First-principles data

cadmium metagermanate (CdGeO3) (#167) was studied in GGA-PBEsol, where its cell volume V (hexagonal axes) equals 311.5 Å³ and its number of formula units Z equals 6.